Calculated properties

r2SCAN+D3(BJ) predicts that VHfSe4 [P2/m] has a unit cell volume of 135.7 Å³ and a number of formula units Z of 1.
MACE-MPA-0 (machine-learned potential) gives TiZrSe4 [P-4m2] a unit cell volume of 136.2 Å³, a number of formula units Z of 1 and a volume per atom of 22.70 Å³.
DFT (LDA) predicts that AlSc2Si2 [P4/mbm] has a unit cell volume of 165.9 Å³, a number of atoms in the cell of 10 and a volume per atom of 16.59 Å³.
HSE06+D3 predicts that chalcopyrite SnMgAs2 has a unit cell volume of 423.2 Å³ and a number of formula units Z of 4.
PET-OMAD-S+D3(BJ) (machine-learned potential) gives zinkosite (zinc sulfate) a unit cell volume of 268.3 Å³, a number of formula units Z of 4 and a volume per atom of 11.18 Å³.
PET-OMAD-S (machine-learned potential) gives CaAg2SnS4 [I-42m] a unit cell volume of 393.7 Å³ and a number of formula units Z of 2.
DFT-PBE predicts that In3Cu7 [C2] has a unit cell volume of 303.1 Å³ and a number of atoms in the cell of 20.
r2SCAN+U predicts that Mn2PbO4 [Ama2] has a unit cell volume (28 atoms) of 351.7 Å³ and a volume per atom of 12.56 Å³.
DFT-r2SCAN predicts that PtLaSr [Pmmn] has a unit cell volume (6 atoms) of 224.8 Å³.
SevenNet-l3i5 (machine-learned potential) predicts that Li2GeO3 (lithium metagermanate) [Cmc21] has a unit cell volume of 266.3 Å³ and a number of formula units Z of 4.
PBEsol0+SOC predicts that CdBaO2 [P3121] has a unit cell volume of 226.8 Å³ and a number of formula units Z of 3.
DFT-r2SCAN gives BiInSi2O7 [C2] a unit cell volume of 281.0 Å³, a number of atoms in the cell of 22 and a volume per atom of 12.77 Å³.
r2SCAN+rVV10 gives Ga2SrTe4 [I422] a unit cell volume of 455.7 Å³ and a number of formula units Z of 2.
DFT-r2SCAN predicts that RuMg2H6 [Fm-3m] has a unit cell volume (36 atoms) of 286.6 Å³.
PET-OMat-S+D3(BJ) (machine-learned potential) gives ZrHf2S3Se3 [R3] a unit cell volume (hexagonal axes, Z = 3) of 621.4 Å³.
DFT-r2SCAN gives Be3TeO6 [R-3] a unit cell volume (hexagonal axes, 60 atoms) of 662.4 Å³.
PET-OMat-S (machine-learned potential) gives Mo2As2P [Cm] a unit cell volume (Z = 4) of 340.4 Å³.
DFT-r2SCAN gives tetragonal Nb5Ge3 a unit cell volume of 533.1 Å³, a number of atoms in the cell of 32 and a volume per atom of 16.66 Å³.
r2SCAN+D4 predicts that GaTeI [P21/c] has a unit cell volume of 427.8 Å³ and a number of atoms in the cell of 12.
DFT-r2SCAN gives In2C [P63/mmc] a unit cell volume (6 atoms) of 113.5 Å³ and a volume per atom of 18.91 Å³.
DFT-PBEsol gives PtSnS4 [Imma] a unit cell volume of 525.1 Å³ and a number of atoms in the cell of 24.
PET-OMat-S (machine-learned potential) gives YC6 [Pm-3m] a unit cell volume of 65.71 Å³ and a number of atoms in the cell of 7.
DFT-HSE06 predicts that Ti4Bi2NaLiO12 [Amm2] has a unit cell volume of 513.7 Å³, a number of formula units Z of 2 and a volume per atom of 12.84 Å³.
optB88-vdW predicts that Cu6SbAsSe8 [Amm2] has a unit cell volume (Z = 2) of 751.0 Å³.
optB88-vdW gives CdSiN2 [I-42d] a unit cell volume of 193.7 Å³ and a number of atoms in the cell of 16.
DFT-r2SCAN gives MgAg2Ga [P63/mmc] a unit cell volume (8 atoms) of 146.3 Å³.
BLYP predicts that TiRu3RhAl3 [Amm2] has a unit cell volume of 229.4 Å³, a number of atoms in the cell of 16 and a volume per atom of 14.34 Å³.
DFT-PBEsol gives OsAl2 [I4/mmm] a unit cell volume of 82.69 Å³, a number of atoms in the cell of 6 and a volume per atom of 13.78 Å³.
rev-vdW-DF2 gives HfIn2Cl6 [P-3m1] a unit cell volume (Z = 1) of 245.9 Å³ and a volume per atom of 27.32 Å³.
r2SCAN+D3(BJ) predicts that TlGaSSe [R3m] has a unit cell volume (hexagonal axes) of 615.0 Å³ and a number of formula units Z of 6.
MACE-MPA-0 (machine-learned potential) predicts that Sn2AlAu9 [P4/mmm] has a unit cell volume of 226.5 Å³ and a number of atoms in the cell of 12.
r2SCAN+SOC predicts that Cu3RhMg4 [P4/mmm] has a unit cell volume (8 atoms) of 120.3 Å³ and a volume per atom of 15.03 Å³.